{"formula": "orthorhombic Ca2LaIr2", "sg": "Immm", "case": "193Ir Mössbauer effect", "xc": "r²SCAN", "isomer shift against Ir metal (Ir) [mm/s]": 1.85}
{"formula": "hexagonal IrB3", "sg": "P63/mmc", "case": "193Ir Mössbauer effect", "xc": "r²SCAN", "isomer shift against Ir metal (Ir) [mm/s]": -1.28}